HgZn3S4 in Amm2
functional: HSE06
cell volume V: 342.2 Å³
number of formula units Z: 2

LiNbO3-type FeGaO3 in R3c
functional: r2SCAN+U
cell volume V (hexagonal axes): 297.6 Å³
number of atoms in the cell: 30

tetragonal Zr<sub>5</sub>S<sub>4</sub> in I4/m, no. 87
functional: r2SCAN
cell volume V (18 atoms): 370.1 Å³
volume per atom: 20.56 Å³

rhombohedral Y<sub>2</sub>Be<sub>9</sub>Al<sub>8</sub> in R-3m, no. 166
functional: r2SCAN
cell volume V (hexagonal axes): 770.1 Å³
number of atoms in the cell: 57

monoclinic Rb<sub>2</sub>PbCl<sub>4</sub> in C2/m, no. 12
functional: N12
remark: doubtful: it relaxed to a cell whose proportions differ from the given one's by over 8%
cell volume V: 479.1 Å³
number of atoms in the cell: 14
volume per atom: 34.22 Å³

orthorhombic YZr<sub>2</sub>Ga in Cmcm, no. 63
functional: PET-OMAD-S (machine-learned potential)
cell volume V (Z = 4): 364.5 Å³

trigonal BiRhGeO<sub>6</sub> in P-31c, no. 163
functional: r2SCAN
cell volume V: 218.2 Å³
number of atoms in the cell: 18

orthorhombic Pr<sub>2</sub>Sn<sub>3</sub>Bi in Cmmm, no. 65
functional: r2SCAN
cell volume V: 358.8 Å³
number of formula units Z: 2

Mg2Zn3O5 in R3m
functional: PBEsol
cell volume V (hexagonal axes): 356.1 Å³
number of formula units Z: 3

rhombohedral GeSi<sub>4</sub> in R3m, no. 160
functional: GFN1-xTB (tight binding)
cell volume V (hexagonal axes): 672.4 Å³
number of formula units Z: 6

triclinic Cu<sub>2</sub>TeI<sub>5</sub>Br in P1, no. 1
functional: vdW-DF2
cell volume V: 351.2 Å³
number of atoms in the cell: 9

tetragonal InScSe<sub>2</sub> in I4/mcm, no. 140
functional: PET-OMAD-S (machine-learned potential)
cell volume V: 412.9 Å³
number of formula units Z: 4

TiO2 in P3121
functional: rigid-ion Morse (force field)
cell volume V (9 atoms): 172.7 Å³

MnCoPtNi in Pmmm
functional: PBE
cell volume V (4 atoms): 50.62 Å³

TiGeSi2N4O2 in P1
functional: SevenNet-0 (machine-learned potential)
cell volume V (10 atoms): 135.6 Å³

monoclinic Mg<sub>2</sub>V<sub>3</sub>O<sub>9</sub> in Cc, no. 9
functional: r2SCAN+U
cell volume V (Z = 4): 679.8 Å³